First-principles data

Ni2Ru3 [Immm]
functional: r2SCAN
DOS within ~0.2 eV of EF: 1.311 states/eV per atom
GH: 138.6 GPa
E_Hill: 357.9 GPa
Poisson's ratio from the Hill-averaged bulk and shear moduli: 0.291
polycrystalline longitudinal sound velocity: 6.471 km s⁻¹
speed of sound (shear waves, polycrystal): 3.512 km s⁻¹

Bi3SbV4O16 [P2], -0.8% (100) biaxial strain
functional: r2SCAN
cell length a: 5.047 angstrom
unit-cell parameter b: 11.90 angstrom
unit cell dimension c: 5.256 angstrom
theoretical density: 6.354 g cm⁻³
mean distance to the closest neighbouring atom: 1.819 angstrom
shortest V nearest-neighbour distance: 1.669 angstrom